1. monoclinic Zr₂Ti₃Sn₄ (P2₁/c): DFT-r2SCAN states at the Fermi level 0.70 per eV per atom
2. orthorhombic Zr₄CoN₂ (Cmcm): DFT-r2SCAN states at the Fermi level 0.42 per eV per atom
3. tetragonal NiPt₁₂Ga₃ (P4/mmm): DFT-r2SCAN states at the Fermi level 0.91 per eV per atom
4. monoclinic VMnFe₄ (P2/c): DFT-r2SCAN states at the Fermi level 0.64 per eV per atom
5. TiPd3Al2 (P4/mmm): DFT-r2SCAN states at the Fermi level 0.57 per eV per atom
6. monoclinic Hf₂Nb₄C₃P₃ (C2/c): DFT-r2SCAN states at the Fermi level 0.25 per eV per atom
7. NdBC (P212121): DFT-r2SCAN states at the Fermi level 0.22 per eV per atom
8. monoclinic Sc₃Au₄Zn₂ (C2/m): DFT-r2SCAN states at the Fermi level 0.52 per eV per atom
9. tetragonal Ni₂PtIn (I4/mmm): DFT-r2SCAN states at the Fermi level 0.69 per eV per atom
10. GdMnB4 (Pbam): DFT-r2SCAN states at the Fermi level 0.21 per eV per atom
11. monoclinic V₂RuRh₃ (P2/m): DFT-r2SCAN states at the Fermi level 0.78 per eV per atom
12. orthorhombic Au₁₁Bi₃ (Immm): DFT-r2SCAN states at the Fermi level 0.27 per eV per atom
13. Ir3ZnIn2 (P4/mmm): DFT-r2SCAN states at the Fermi level 0.20 per eV per atom
14. La7Ir2Te2 (Imm2): DFT-r2SCAN states at the Fermi level 0.68 per eV per atom
15. tetragonal Hf₁₀NbAlSb₄ (I422): DFT-r2SCAN states at the Fermi level 0.76 per eV per atom
16. orthorhombic La₈CoNiRh₂ (Cmmm): DFT-r2SCAN states at the Fermi level 0.82 per eV per atom
17. CaPt2Si2 (I4/mmm): DFT-r2SCAN states at the Fermi level 0.38 per eV per atom
18. monoclinic SrGaGe₃ (P2₁/m): DFT-r2SCAN states at the Fermi level 0.30 per eV per atom
19. hexagonal Ni₂InSi (P6₃/mmc): DFT-r2SCAN states at the Fermi level 0.26 per eV per atom
20. MgCoRhGa (F-43m): DFT-r2SCAN states at the Fermi level 0.26 per eV per atom
21. orthorhombic TbFe₆Sn₆ (Cmcm): DFT-r2SCAN states at the Fermi level 0.36 per eV per atom
22. orthorhombic PtZnAl₂ (Cmcm): DFT-r2SCAN states at the Fermi level 0.22 per eV per atom
23. orthorhombic Sr₄Pd₃Ag (Pmm2): DFT-r2SCAN states at the Fermi level 0.35 per eV per atom
24. tetragonal Sr₂Rh₃AuBi₄ (P4̄m2): r2SCAN+rVV10 states at the Fermi level 0.59 per eV per atom
25. monoclinic La₈Ag₂Ga (C2/m): DFT-r2SCAN states at the Fermi level 0.90 per eV per atom
26. YZn3 (Pnma): DFT-r2SCAN states at the Fermi level 0.42 per eV per atom
27. hexagonal Y₇Ni₅In₆Ge₃ (P6̄): DFT-r2SCAN states at the Fermi level 0.36 per eV per atom
28. tetragonal Mg₂RhSi₂ (P4/mbm): DFT-r2SCAN states at the Fermi level 0.17 per eV per atom
29. triclinic Ag₅Cl₇ (P1̄): r2SCAN+rVV10 states at the Fermi level 0.31 per eV per atom
30. monoclinic La₈NiRh₂C (P2/m): DFT-r2SCAN states at the Fermi level 1.10 per eV per atom
31. monoclinic MnVSe₄ (P2/m): r2SCAN+rVV10 states at the Fermi level 0.36 per eV per atom
32. monoclinic Ca₃Pd₂Au₂ (C2/m): DFT-r2SCAN states at the Fermi level 0.39 per eV per atom